DFT results

When MgCd2Hg2O5 [P1, #1] is calculated with LDA, the conventional cell volume is 153.5 Å³ and the number of formula units Z is 1.
When alpha-cristobalite SiO2 [P41212] is calculated with GGA-PBE, the volume of the unit cell (Z = 4) is 183.6 Å³ and the volume per atom is 15.30 Å³.
We ran HSE on Li2MgCdBiSb [Pmm2, #25] and found that its volume of the conventional unit cell (6 atoms) is 152.3 Å³.
We ran GFN1-xTB (tight binding) on Ga2Al3As5 [C2] and found that its volume of the unit cell is 451.6 Å³ and its number of formula units Z is 2.
We ran r²SCAN on LaCu2 [I41/amd, #141] and found that its unit cell volume (Z = 4) is 250.4 Å³.
We ran vdW-DF3-opt2 on marcasite-type RuAs2 and found that its unit-cell volume (Z = 2) is 101.5 Å³.
We ran EAM (force field) on Cu7Au [P-6m2, #187] and found that its unit cell volume (Z = 1) is 100.7 Å³.
We ran r²SCAN+rVV10 on MnSnO3 [R3c] and found that its cell volume V (hexagonal axes, 30 atoms) is 349.2 Å³.
When Sb2V4O11 [C2/m, #12] is calculated with PBE+U, the cell volume (34 atoms) is 413.8 Å³.
When Hf2Zr2Si4Se3S [I4mm] is calculated with PET-OMAD-S (machine-learned potential), the unit-cell volume (24 atoms) is 418.5 Å³ and the volume per atom is 17.44 Å³.
When Cs2Cl [I4/mmm, #139] is calculated with vdW-DF3-opt2, the conventional cell volume is 314.8 Å³, the number of atoms in the cell is 6 and the volume per atom is 52.46 Å³.
When C10H8CdClN3S [P-1, #2] is calculated with r²SCAN+rVV10, the volume of the unit cell is 552.5 Å³ and the number of formula units Z is 2.
When SrPdCu4 [P-6m2] is calculated with HISS+SOC, the unit cell volume is 101.1 Å³ and the number of atoms in the cell is 6.
When ordered Hg0.25Cd0.75O [Pmn21, #31] is calculated with r²SCAN, the volume of the unit cell is 265.1 Å³ and the number of atoms in the cell is 16.
When CsAgSe [P4/nmm] is calculated with HSE06+D3, the unit cell volume is 169.3 Å³, the number of atoms in the cell is 6 and the volume per atom is 28.22 Å³.
When NiBe2Al4 [Cmcm] is calculated with r²SCAN, the unit cell volume is 352.5 Å³, the number of atoms in the cell is 28 and the volume per atom is 12.59 Å³.
When Ag2Au3Zn [P4/mmm, #123] is calculated with MS-B86bl, the conventional cell volume (6 atoms) is 99.22 Å³.
When Cs2AgTaS4 [Fddd, #70] is calculated with GGA-PBE, the volume of the conventional unit cell (Z = 8) is 2187 Å³.
When Ta3P [P42/n] is calculated with r²SCAN, the volume of the unit cell is 519.4 Å³ and the number of formula units Z is 8.
When Ba3ZrRuO7 [I4mm, #107] is calculated with r²SCAN, the unit cell volume is 366.2 Å³, the number of formula units Z is 2 and the volume per atom is 15.26 Å³.
We ran r²SCAN+rVV10 on RbRhPuS3 [P21/m, #11] and found that its volume of the unit cell is 313.7 Å³ and its number of formula units Z is 2.
We ran r²SCAN+rVV10 on Cs2SrCd2Te4 [C2/m, #12] and found that its conventional cell volume (Z = 2) is 703.8 Å³ and its volume per atom is 39.10 Å³.
We ran GGA-PBE on ordered InP0.875As0.125 [Cm, #8] and found that its cell volume V (32 atoms) is 858.3 Å³ and its volume per atom is 26.82 Å³.
We ran PBEsol+D3 on CdZn3S2Se2 [Cmm2, #35] and found that its volume of the conventional unit cell is 350.1 Å³, its number of formula units Z is 2 and its volume per atom is 21.88 Å³.